Computed values

With HSE06+D3, we obtain for BeTe (P-3m1, #164) a cell volume per atom of 23.4 Å^3/atom.
With r2SCAN+rVV10 shifted to the HSE06 gap, we obtain for KLiInAs2 (C2/m) a n(0) of 3.30, a high-frequency relative permittivity of 10.9, a n(589 nm) of 3.39, a birefringence Δn at long wavelengths of 0.585, a birefringence value (Δn) at λ = 589 nm of 1.128 and a direct optical absorption onset E_onset at 1 μm⁻¹ of 0.68 eV.
With r2SCAN+rVV10, we obtain for C12H26S2 (P-1, #2) a modulus of rigidity of 7.7 GPa, an E of 19.5 GPa, a Poisson ratio of 0.27, a crystal density of 1.23 g/cc, a bulk modulus B of 11.4 GPa and a Ranganathan–Ostoja-Starzewski anisotropy index of 5.2.
With DFT-r2SCAN, we obtain for Ti8PdAg3 (P4/mmm) a bare Drude plasma energy of 3.39 eV, a smallest principal value of unscreened ħω_p of 3.31 eV, a lowest-energy plasmon of 11.60 eV, a plasmonic quality factor −ε1/ε2 at 633 nm of 0.04, an absorptance averaged over the solar spectrum in the opaque limit of 40 % and a visible light transmission (VLT) through a 10 nm film of 16 %.
With r2SCAN with HSE06 band edges, we obtain for a Ta-on-Sn antisite defect (Ta_Sn) in thoreaulite (SnTa2O6) (remark: further charges may be stable) a (3+/2+) triple donor level above the valence band of 1.28 eV, a (3+/2+) triple donor level below the conduction band of 1.75 eV, a (2+/1+) double donor level above the valence band of 2.23 eV and a (2+/1+) double donor level below the conduction band of 0.80 eV.
With DFT-r2SCAN, we obtain for Ti4Ge2CN (P-3m1, #164) a cell volume per atom of 13.0 Å^3/atom.
Calculations on n-type conduction in Sr2ZnAsP (Cmc21, #36) with r2SCAN with spin–orbit coupling yield a maximum PF/τ at room temperature of 6.5 ×10¹⁰ W/(m K² s), a maximum PF/τ at 600 K of 18 ×10¹⁰ W/(m K² s) and a maximum PF/τ at 900 K of 31 ×10¹⁰ W/(m K² s).
Calculations on Sr2ZnRhO6 (I4/m) with DFT-r2SCAN yield a Pugh's ratio B/G of 3.78, a longitudinal speed of sound of 5.76 km/s, a transverse acoustic velocity of 2.55 km/s, a mean sound speed of 2.87 km/s, a θD of 372 K and a minimum lattice thermal conductivity κ_min of 1.1 W/mK.
With DFT-HSE06, we obtain for Mg vacancy in MgPd2PtO6 (Cmmm) a (0/1-) acceptor level above the valence band of 0.01 eV, a (0/1-) acceptor level below the conduction band of 0.48 eV, a (1-/2-) double acceptor level above the valence band of 0.04 eV and a (1-/2-) double acceptor level below the conduction band of 0.44 eV.
With DFT-PBEsol, we obtain for CdZn3S3Se (Amm2, #38) an electron effective mass m* of 0.13 m₀.
With DFT-r2SCAN, we obtain for In4GaSn (P4/mmm, #123) a 5s-projected local density of states at the Fermi level per eV per indium atom of 0.11, a 5p-projected local density of states at the Fermi level per eV per indium atom of 0.29, a 4s-projected local density of states at the Fermi level per eV per gallium atom of 0.11, a 4p-projected local density of states at the Fermi level per eV per gallium atom of 0.33, a 5s-projected local density of states at the Fermi level per eV per tin atom of 0.070 and a 5p-projected local density of states at the Fermi level per eV per tin atom of 0.46.
With DFT-r2SCAN, we obtain for Hf3Mn2Ni (P4/mmm, #123) a mean Bader effective charge QB of Hf of 1.20 e, a mean Bader effective charge QB of Mn of -1.16 e and a mean Bader effective charge QB of Ni of -1.28 e.
Calculations on NiMo2N3 (P63/mmc, #194) (double counting: fixed, bands: r2scan, kelvin: 600) with r2SCAN+DMFT at 600 K with a fixed double counting yield a share of the density of states projected onto magnetic ions at the poorer gap edge in dynamical mean-field theory (0 if there is no gap or a wide band sets it) of 0.00 %.
With MS2, we obtain for SrCuSeF (P4/nmm, #129) (+1.5% biaxial strain in the (001) plane) an optical absorption threshold at 10 per micron of 2.739 eV, a reflectivity at 589 nm of 22.02 %, a n(589 nm) of 2.758, an absorption index k at 589 nm of 0.159, a n(193 nm) of 2.298 and an absorption index k at 193 nm of 1.955.
Calculations on Ti8ON3 (C2/m, #12) with r2SCAN with the coupling to phonons yield a Sommerfeld constant from r2SCAN with any spin-orbit coupling correction included of 45.68 mJ/(mol K²).
With DFT-r2SCAN, we obtain for Sc4RhGa12 (Im-3m, #229) a ħω_ph at 50% of cumulative ρ(77 K) of 15 meV.
With r2SCAN+rVV10, we obtain for Rh2O3(II) (no spin) a cell volume per atom of 10.1 Å^3/atom.
Calculations on a neutral Pt vacancy in Ba4PtPd2 (I-42d) (28-atom cell, from the pure elements) with MACE-MPA-0 (machine-learned potential) yield a ΔEf of 1.41 eV.
With DFT-r2SCAN, we obtain for LaIr3Pd2 (P6/mmm) a reflectance (λ = 450 nm) of 60 %, a reflectance (λ = 550 nm) of 67 %, a reflectance (λ = 633 nm) of 65 % and a reflectance (λ = 650 nm) of 66 %.
With r2SCAN with spin–orbit coupling, we obtain for free holes in rocksalt AgF (Fm-3m, #225) (remark: The undoped crystal's own electrons and holes change the coefficient by 10 μV/K or more up to 10²¹ per cm³ at 300 K, up to 10²¹ at 600 K and up to 10²¹ at 900 K, and the second set's often at heavier doping and lower temperature too. Those values hang on the overlap, and on giving electrons and holes the same relaxation time. r2SCAN can close a real gap. HSE06 gives these bands a gap of 1.31 eV) a thermopower at 600 K for a doping level of 1e+18 cm⁻³ of 22 uV/K, a thermopower at 600 K for a doping level of 1e+19 cm⁻³ of 25 uV/K, a thermopower at 600 K for a doping level of 1e+20 cm⁻³ of 59 uV/K and a thermopower at 600 K for a doping level of 1e+21 cm⁻³ of 197 uV/K.
With DFT-r2SCAN, we obtain for KCuTiSe2S (P21/m) a calculated smallest direct gap of 0.16 eV.
With DFT-r2SCAN, we obtain for Hf2ZrNi4As4 (Pm, #6) a Vzz(Zr) of 6.10 ×10²¹ V/m², an EFG asymmetry parameter η at the Zr site of 0.98, a modulus of the zirconium nuclear quadrupole coupling e²Qq/h of 25.9 MHz and a highest NQR transition frequency for Zr of 6.88 MHz.
Calculations on In2SbP (Cm) with PET-MAD-S 1.6 (machine-learned potential) yield a formation energy per atom of -0.24 eV/atom.
Calculations on NiSb2Se4 (C2/m) with r2SCAN+rVV10 yield a hole DOS mass mdh of 3.1 m₀, an effective DOS Nv (T = 300 K) of 1.3e+20 per cm³ and a separation of the two highest valence bands in the VBM spin channel of 0.09 eV.
Calculations on Ni3CuAl4 (Pmmm, #47) with DFT-PBEsol yield a calculated Eg of 0.00 eV.
Calculations on the (10-11) face of YFe6Si6 (P6/mmm, #191) (7.4 Å film) with r2SCAN+rVV10 yield a net magnetization of 1.03 μ_B/atom.
Calculations on Ca3Pd2Ga2 (Pbcm, #57) with DFT-PBEsol yield a free-carrier plasma frequency of 2.3 eV, a Fermi-surface rms of the electron group velocity of 0.31 ×10⁶ m/s, an electron–phonon coupling-weighted log-average phonon energy ħω_log of 12 meV, a ħω̄_2 of 15 meV, an electron-phonon coupling constant λ times mean square phonon energy of 58 meV² and a phonon energy at 50% of the integrated e-ph coupling strength λ of 12 meV.
Calculations on Tl on Cd2SeTe(110) with DFT-r2SCAN yield an areal energy density of the interface of 0.23 J m⁻².
Calculations on a-Mo44B40Ti10W6 with DFT-r2SCAN (remark: a learned potential made the glass; not converged) yield a Seebeck coefficient α (T = 300 K) of 0.1 uV/K.
With r2SCAN+U+rVV10, we obtain for aubertite (CuAl(SO4)2Cl·14H2O) a first-neighbor distance r(H–O) of 0.97 Å, a first-neighbor distance r(S–O) of 1.48 Å, a first-neighbor distance r(Al–O) of 1.87 Å, a first-neighbor distance r(Cu–O) of 1.94 Å and a first-neighbor distance r(H–Cl) of 2.05 Å.
Calculations on HfRhIrPt (Pmmm, #47) with DFT-r2SCAN yield a mean Bader effective charge QB of Hf of 1.89 e, a mean Bader effective charge QB of Rh of -0.37 e, a mean Bader effective charge QB of Ir of -0.72 e and a mean Bader effective charge QB of Pt of -0.81 e.
Calculations on CaGd4O7 (P-1, #2) with DFT-r2SCAN yield a cell volume per atom of 14.9 Å^3/atom.